First-principles data

compound & symmetry & case & method & E_vac − EF [eV] \\
\hline
hexagonal SrNi₂Al₉(101̄0) & #191 & non-spin-polarized & DFT-r2SCAN & 3.56 \\
tetragonal NiGa₄Al₅(1 0 3) & #123 & non-spin-polarized & DFT-r2SCAN & 4.26 \\
TiAl2 & Pmmn & (100) surface, 7.7 Å film & r2SCAN+rVV10 & 3.81 \\
orthorhombic HfAs(0 0 1) & #63 & 4.4 Å thick film & DFT-r2SCAN & 4.13 \\
orthorhombic Lu₂Ir₅B₄(1 3 0) & #69 & - & DFT-r2SCAN & 4.09 \\
hexagonal ScPo(101̄1) & #194 & - & DFT-r2SCAN & 2.83 \\
hexagonal Ca₃PtAl₃Sn₂(101̄0) & #189 & 12.5 Å thick film & DFT-r2SCAN & 3.30 \\
monoclinic La₂RuN₃(1 0 0) & #15 & - & r2SCAN+rVV10 & 3.08 \\
orthorhombic Y₃GaS₂(1 3 0) & #71 & - & DFT-r2SCAN & 3.22 \\
TaWCo4 & P-3m1 & (10-10) surface, 8.1 Å film & AM05 & 4.03 \\
AuGa₂ & - & slab model of the (111) surface, with a thickness of about 10 Å & rSCAN & 4.44 \\
trigonal Nb₂CN(112̄0) & #156 & 4.6 Å thick film & HISS & 3.86 \\
tetragonal Sc₂AlSi₂(1 0 0) & #127 & outermost layer Si, subsurface Sc & DFT-r2SCAN & 3.98 \\
half-Heusler TiCoAs(1 0 0) & - & outermost layer half a layer of Co, subsurface TiAs & DFT-r2SCAN & 3.55 \\
CaPt4Au & F-43m & (100) surface, ending in half a plane of Ca over 2 Pt & DFT-r2SCAN & 4.16 \\
tetragonal Y₂Ni₃RhGa₄(1 1 2) & #115 & outermost layer NiGa, subsurface Y₂NiRhGa₂ & DFT-r2SCAN & 4.12 \\
monoclinic Po₂Te₃(2 0 1̄) & #12 & - & r2SCAN+rVV10 & 4.81 \\
monoclinic FeNi₃(0 0 1) & #12 & outermost layer Ni, subsurface Ni and Fe & DFT-r2SCAN & 4.55 \\
hexagonal Zr₆RuTe₂(0001) & #189 & outermost layer Zr₃Te₂, subsurface Zr₃Ru & DFT-r2SCAN & 3.40 \\
cubic PdAsSe(2 1 0) & #198 & outermost layer As, subsurface half a layer of Pd, Se, Se and Se & DFT-r2SCAN & 5.09 \\
monoclinic SrSn₅Te₆(0 1 0) & #12 & 6.7 Å thick film & DFT-r2SCAN & 4.67 \\
η2-CuAl & C2/m & (51-1) surface, ending in CuAl2 over Cu3Al & DFT-r2SCAN & 4.67 \\
tetragonal CaPt₂GaSi(1 0 0) & #129 & 4.1 Å thick film & HSE12s & 3.75 \\
tetragonal Cu₃Si(1 0 1) & #139 & outermost layer Cu, subsurface Cu and Si & DFT-r2SCAN & 4.27 \\